Computed values

* F6HgTc [C2/m]: rev-vdW-DF2 (remark: doubtful: two programs disagree under rev-vdW-DF2) conventional cell volume (Z = 2) 247.1 Å³, volume per atom 15.44 Å³
* Br6KNaTe [P312]: r2SCAN+rVV10 conventional cell volume (9 atoms) 313.9 Å³
* AsHgNa [I4/mmm]: r2SCAN+rVV10 conventional cell volume 801.1 Å³, number of formula units Z 8
* DyIr12Mn16 [R3m]: PBE conventional cell volume (hexagonal axes) 1278 Å³, number of atoms in the cell 87, volume per atom 14.69 Å³
* AlC2SiTi4 [P-6m2]: r2SCAN conventional cell volume (8 atoms) 106.8 Å³
* KO5W2 [Pnma]: r2SCAN conventional cell volume (32 atoms) 438.7 Å³
* AgBrI8 [C2]: r2SCAN+rVV10 conventional cell volume (20 atoms) 762.6 Å³
* Cr3O8Si [Pmmm]: PBE conventional cell volume 111.2 Å³, number of formula units Z 1, volume per atom 9.269 Å³
* Co3Pd2Pt3 [P3m1]: LDA conventional cell volume (8 atoms) 105.2 Å³
* O2Sr [C2/c]: PBEsol conventional cell volume (Z = 4) 176.9 Å³
* InO4Os [P21/c]: MACE-MPA-0 (machine-learned potential) conventional cell volume 146.0 Å³, number of atoms in the cell 12
* Gd3O36Ta12Y [Cm]: r2SCAN conventional cell volume (Z = 2) 1302 Å³